{"formula": "kesterite Cu2ZnSnS4 (001)/rhombohedral BaSnF6 (10-10)", "xc": "r²SCAN+rVV10 with HSE06 band edges", "valence offset (film less substrate) [eV]": 6.29, "conduction offset (film less substrate) [eV]": -0.14}